Simulation summary

Crystal & Space group & System & Functional & Remark & Result \\
\hline
rhombohedral Al1 Ba1 Co1 Zn1 & R3m, #160 & +4.5% biaxial strain in the (11-20) plane, other dimensions held & CHGNet 0.3.0 (machine-learned potential) & - & energy relative to the unstrained cell 27.09 meV/atom; mean in-plane stress, positive in tension 3.830 GPa \\
monoclinic In2 S1 Se5 Y2 & Cm, #8 & -4.5% uniaxial strain along [001] & vdW-DF3-opt2 & - & energy relative to the unstrained cell 9.107 meV/atom; uniaxial stress, positive in tension -2.096 GPa \\
monoclinic Ag1 Au1 K2 P2 Rb2 & Pm, #6 & +1.5% biaxial strain in the (010) plane, other dimensions held & MACE-MPA-0 (machine-learned potential) & - & energy relative to the unstrained cell 2.098 meV/atom; mean in-plane stress, positive in tension 0.713 GPa \\
rhombohedral Al1 As3 In3 P1 & R3m, #160 & +3% uniaxial strain along [1-100], other dimensions held & r2SCAN & - & energy relative to the unstrained cell 8.174 meV/atom; uniaxial stress, positive in tension 3.245 GPa \\
orthorhombic Al1 B1 N1 P1 & Pmc21, #26 & +3% biaxial strain in the (100) plane, other dimensions held & SCAN+rVV10 & - & energy relative to the unstrained cell 24.49 meV/atom; mean in-plane stress, positive in tension 11.31 GPa \\
rhombohedral Ag1 C1 N1 S1 & R3m, #160 & +1% uniaxial strain along [1-100] & r2SCAN & - & energy relative to the unstrained cell 0.056 meV/atom; uniaxial stress, positive in tension 0.080 GPa \\
hexagonal Li1 P1 Sr1 & P-6m2, #187 & +2.4% biaxial strain in the (11-20) plane, other dimensions held & SG4 & - & energy relative to the unstrained cell 7.974 meV/atom; mean in-plane stress, positive in tension 2.428 GPa \\
zinc-blende GaN & - & +1.5% shear strain between [110] and [001] & PET-MAD-S 1.6 (machine-learned potential) & - & energy relative to the unstrained cell 1.287 meV/atom; shear stress 2.409 GPa \\
trigonal Ga5 In1 P5 Sb1 & P3m1, #156 & -1.2% biaxial strain in the (0001) plane & r2SCAN & - & energy relative to the unstrained cell 3.638 meV/atom; mean in-plane stress, positive in tension -2.204 GPa \\
tetragonal Al4 Ir5 Mo2 Ru1 & I4/mmm, #139 & +1.6% uniaxial strain along [100] & PET-MAD-S 1.6 (machine-learned potential) & - & energy relative to the unstrained cell 3.251 meV/atom; uniaxial stress, positive in tension 4.661 GPa \\
tetragonal Ge1 In2 Mg1 N4 & I-42m, #121 & -1.5% biaxial strain in the (100) plane, other dimensions held & MS1 & - & energy relative to the unstrained cell 7.414 meV/atom; mean in-plane stress, positive in tension -5.130 GPa \\
rhombohedral Cr2 K1 O8 Rb1 Sr1 & R3m, #160 & +4.5% biaxial strain in the (0001) plane, other dimensions held & r²SCAN+rVV10 & - & energy relative to the unstrained cell 17.86 meV/atom; mean in-plane stress, positive in tension 3.762 GPa \\
monoclinic Pb6 S2 Se1 Te3 & C2/m, #12 & +0.75% biaxial strain in the (001) plane & WC & - & energy relative to the unstrained cell 0.696 meV/atom; mean in-plane stress, positive in tension 0.514 GPa \\
monoclinic Hf2 S1 Se5 Zr1 & Cm, #8 & +2% biaxial strain in the (001) plane & r²SCAN+D3(BJ) & - & energy relative to the unstrained cell 8.794 meV/atom; mean in-plane stress, positive in tension 2.737 GPa \\
tetragonal Mg5 O6 Zn1 & P4/mmm, #123 & +3% biaxial strain in the (001) plane & PET-MAD-S 1.6 (machine-learned potential) & - & energy relative to the unstrained cell 15.63 meV/atom; mean in-plane stress, positive in tension 8.265 GPa \\
trigonal Ac1 O6 Sc1 Te1 & P312, #149 & +2% uniaxial strain along [0001] & revTPSS & - & energy relative to the unstrained cell 1.722 meV/atom; uniaxial stress, positive in tension 2.132 GPa \\
orthorhombic Hf2 O8 Ti1 Zr1 & Cmm2, #35 & -2.4% biaxial strain in the (001) plane & PBEsol & - & energy relative to the unstrained cell 16.27 meV/atom; mean in-plane stress, positive in tension -9.291 GPa \\
Cd4Zn2SeS3Te2 & C2 & -4.5% biaxial strain in the (001) plane, other dimensions held & PBEsol & - & energy relative to the unstrained cell 43.67 meV/atom; mean in-plane stress, positive in tension -6.580 GPa \\
tetragonal Al1 In3 P4 & I-42m, #121 & -0.8% biaxial strain in the (100) plane & PBEsol & - & energy relative to the unstrained cell 0.947 meV/atom; mean in-plane stress, positive in tension -0.797 GPa \\
rutile SnO2 & P42/mnm & -3% biaxial strain in the (110) plane, other dimensions held & rigid-ion Morse (force field) & - & energy relative to the unstrained cell 41.25 meV/atom; mean in-plane stress, positive in tension -19.92 GPa \\
TiCo5 & F-43m & +0.75% biaxial strain in the (001) plane & MACE-MPA-0 (machine-learned potential) & - & energy relative to the unstrained cell 1.140 meV/atom; mean in-plane stress, positive in tension 2.009 GPa \\
rhombohedral Ga & R-3m, #166 & -2.25% biaxial strain in the (0001) plane, other dimensions held & r2SCAN & doubtful & energy relative to the unstrained cell 10.75 meV/atom \\
Te2Se & R3m & -1% biaxial strain in the (0001) plane & rev-vdW-DF2 & - & energy relative to the unstrained cell 1.395 meV/atom; mean in-plane stress, positive in tension -0.725 GPa \\
trigonal Cd2 Mg1 S3 & P-3m1, #164 & -1.5% biaxial strain in the (0001) plane & LDA & - & energy relative to the unstrained cell 4.012 meV/atom; mean in-plane stress, positive in tension -2.346 GPa \\